Computed values

We ran PBEsol on the (150) face of CrB-type TaB and found that its vacuum work function is 4.7 eV. When TaB (Cmcm) is measured, the work function is 2.9 eV.
When TbPtGe (space group Pnma) is calculated with r2SCAN, the C11 is 188 GPa, the C12 is 70.0 GPa, the C13 is 82.6 GPa, the C22 is 234 GPa, the C23 is 130 GPa and the C33 is 218 GPa.
We ran EAM (force field) on orthorhombic TaW2Mo (space group Immm, no. 71) (at a pressure of 8 GPa) and found that its cell volume per atom is 16 Å³/atom.
When orthorhombic Zr6AuC4 (space group Cmcm, no. 63) is calculated with r2SCAN, the interband contribution to ε2 at 0.5 eV is 54, the interband contribution to ε2 at 0.75 eV is 42, the interband contribution to ε2 at 1 eV is 32, the interband contribution to ε2 at 1.25 eV is 25, the interband contribution to ε2 at 1.5 eV is 15 and the interband contribution to ε2 at 2 eV is 13.